Computed values

At the r²SCAN+U+rVV10 level, MnCr2O8 (space group P-3) shows a cell volume of 141.6 Å³ and a number of formula units Z of 1.

At the PBE+U level, tetragonal K3NiF5 (space group P4/mbm) shows a unit-cell volume of 320.9 Å³ and a number of formula units Z of 2.

At the DFT-PBEsol level, monoclinic Cu3AsTe2Se2 (space group C2) shows a unit-cell volume (Z = 2) of 373.1 Å³.

According to DFT-HSE06, Ta3MoSi2 (space group Cmmm) has a unit cell volume of 189.4 Å³, a number of atoms in the cell of 12 and a volume per atom of 15.78 Å³.

At the DFT-PBEsol level, Al8BC5 (space group R-3m) shows a unit-cell volume (hexagonal axes, Z = 3) of 496.0 Å³ and a volume per atom of 11.81 Å³.

According to DFT-r2SCAN, GaAlIn3Sb5 (space group Cm) has a volume of the conventional unit cell of 653.6 Å³, a number of formula units Z of 2 and a volume per atom of 32.68 Å³.

At the PET-OMat-S (machine-learned potential) level, tetragonal PrRuSi (space group P4/nmm) shows a unit cell volume (Z = 2) of 126.2 Å³ and a volume per atom of 21.03 Å³.

At the Stillinger-Weber (force field) level, Cd6HgTe7 (space group R3m) shows a unit cell volume (hexagonal axes, 42 atoms) of 1426 Å³ and a volume per atom of 33.94 Å³.

According to DFT-HSE06, tetragonal Y4MnRe5Ni2Si8 (space group I-42m) (remark: doubtful: the cell isn't fully relaxed) has a cell volume V of 657.4 Å³, a number of atoms in the cell of 40 and a volume per atom of 16.43 Å³.

At the DFT-PBE level, trigonal LaAuAs (space group P-3m1) shows a unit-cell volume (Z = 2) of 145.7 Å³.

At the DFT-PBEsol level, GaAl3N3P (space group Amm2) shows a volume of the conventional unit cell (Z = 2) of 204.0 Å³ and a volume per atom of 12.75 Å³.

According to HISS, Ba2AuCuAl6 (space group R-3m) has a unit-cell volume (hexagonal axes, Z = 3) of 702.7 Å³ and a volume per atom of 23.42 Å³.

At the DFT-r2SCAN level, orthorhombic HfNi5 (space group Cmmm) shows a conventional cell volume (Z = 2) of 142.7 Å³.

According to DFT (LDA), c-Zr3N4 (space group I-43d) has a unit cell volume of 295.1 Å³ and a number of atoms in the cell of 28.

According to SCAN, 3C-metallic silver has a volume of the unit cell of 67.75 Å³, a number of atoms in the cell of 4 and a volume per atom of 16.94 Å³.

According to PET-OMat-S (machine-learned potential), white tin (elemental tin) has a volume of the unit cell of 113.9 Å³, a number of atoms in the cell of 4 and a volume per atom of 28.47 Å³.

At the SevenNet-l3i5 (machine-learned potential) level, Hf5Si3 (space group P63/mcm) shows a volume of the conventional unit cell (Z = 2) of 297.0 Å³.

According to SevenNet-l3i5 (machine-learned potential), GaAl2Sb2As (space group Cm) has a unit cell volume of 671.9 Å³ and a number of atoms in the cell of 24.

According to DFT-r2SCAN, hexagonal burnt lime (CaO) (space group P63/mmc) has a unit cell volume (4 atoms) of 66.14 Å³.

According to MACE-MPA-0 (machine-learned potential), monoclinic HfZrTi2O8 (space group P2) has a cell volume V of 139.7 Å³ and a number of formula units Z of 1.

According to CHGNet 0.3.0 (machine-learned potential), cubic BaTaO3 (space group Pm-3m) has a volume of the conventional unit cell of 70.56 Å³ and a number of formula units Z of 1.

At the DFT-r2SCAN level, Pd20Te7 (space group R-3) shows a cell volume (hexagonal axes) of 1394 Å³ and a number of formula units Z of 3.

At the r²SCAN-L level, cubic Ba3ZnO (space group Pm-3m) shows a unit-cell volume of 161.7 Å³ and a number of formula units Z of 1.

According to DFT-r2SCAN, tetragonal MnFeGa2 (space group I-4m2) has a volume of the conventional unit cell of 107.4 Å³ and a number of atoms in the cell of 8.